First-principles data

- SrCa₃Pd₄In₂ (P1): DFT-LDA unit cell volume 220.6 Å³, number of atoms in the cell 10
- BaCe₂Rh₆ (P3̄m1): DFT (PBE) unit cell volume (Z = 2) 340.2 Å³
- Ir4Sb4TeSe3 (R3): DFT (r2SCAN) unit cell volume (hexagonal axes) 746.5 Å³, number of formula units Z 3, volume per atom 20.73 Å³
- orthoferrite TbFeO₃: hybrid DFT (HSE06) unit cell volume 225.6 Å³, number of formula units Z 4
- Rh₂H (P4̄m2): DFT (PBEsol) unit cell volume 30.63 Å³, number of formula units Z 1
- PdI₂Br (C2): DFT (r2SCAN) unit cell volume (32 atoms) 1037 Å³
- Ba₂PdO₂I₂ (I4/mmm): DFT (PBE) unit cell volume (14 atoms) 407.0 Å³, volume per atom 29.07 Å³
- alpha-CuAlBr₄: PET-OMAD-S (machine-learned potential) unit cell volume 338.8 Å³, number of atoms in the cell 12
- B2 RhY: PET-OMAD-S (machine-learned potential) unit cell volume 38.61 Å³, number of formula units Z 1
- NaCdI₃ (C2/m): HSE06+D3(BJ) unit cell volume 681.7 Å³, number of formula units Z 4
- Li₂MgMn₃O₈ (R3̄m): PET-OMat-S (machine-learned potential) unit cell volume (hexagonal axes, 42 atoms) 431.9 Å³
- NaCrGe₂O₆ (C2/c): r2SCAN+U unit cell volume (Z = 4) 457.2 Å³
- TaSn₃S₆Se₂ (Pm): rev-vdW-DF2 unit cell volume 282.5 Å³, number of atoms in the cell 12
- SrCuSeF (P4/nmm): DFT (PBEsol) unit cell volume (Z = 2) 141.2 Å³, volume per atom 17.65 Å³
- BaMg(O₂)₂ (I4₁/amd): DFT (r2SCAN) unit cell volume 308.2 Å³, number of atoms in the cell 24
- Ba2AlAu (Amm2): DFT-LDA unit cell volume 259.4 Å³, number of atoms in the cell 8, volume per atom 32.43 Å³
- NaSe (P63/mmc): PET-OMAD-S (machine-learned potential) unit cell volume (8 atoms) 197.6 Å³
- Tl₃TaO₄ (I4̄3m): DFT (PBEsol) unit cell volume 313.7 Å³, number of atoms in the cell 16
- Ta₁₀C₉ (R3̄m): DFT (r2SCAN) unit cell volume (hexagonal axes) 657.8 Å³, number of atoms in the cell 57, volume per atom 11.54 Å³
- Ca₂RhZn₃Ge₄ (P4̄m2): DFT (r2SCAN) unit cell volume (10 atoms) 186.7 Å³, volume per atom 18.67 Å³
- Sc₃Ga (I4/mmm): OFR2 unit cell volume (Z = 2) 166.3 Å³
- ordered In₀.₅Ga₀.₅P (P3m1): DFT (PBEsol) unit cell volume (4 atoms) 90.71 Å³
- Sc₄SnGeSe₂ (P2/m): PET-OMAD-S (machine-learned potential) unit cell volume 168.6 Å³, number of formula units Z 1
- Pt2Ag (I4/mmm): hybrid DFT (HSE06) unit cell volume 95.20 Å³, number of atoms in the cell 6
- Sc₂InAl₂GaN₆ (Pm): hybrid DFT (HSE06) unit cell volume 121.9 Å³, number of formula units Z 1
- WPt₃ (P6₃/mmc): DFT (r2SCAN) unit cell volume 122.2 Å³, number of atoms in the cell 8, volume per atom 15.28 Å³
- Ta₂WC₃ (P6₃/mmc): DFT (r2SCAN) unit cell volume 129.7 Å³, number of atoms in the cell 12, volume per atom 10.81 Å³
- BiInF₆ (P3̄): hybrid DFT (HSE06) (remark: doubtful: it relaxed to a cell whose proportions differ from the given one's by over 8%) unit cell volume (24 atoms) 459.7 Å³
- rock-salt AmP: PBEsol+D4 unit cell volume 172.3 Å³, number of atoms in the cell 8
- MgMn₂(BO₃)₂ (R3): r2SCAN+U unit cell volume (hexagonal axes, Z = 3) 330.7 Å³
- ScAlN₂ (P3m1): DFT (PBE) unit cell volume 50.33 Å³, number of formula units Z 1, volume per atom 12.58 Å³
- NbP (I41md): DFT (r2SCAN) unit cell volume (8 atoms) 127.7 Å³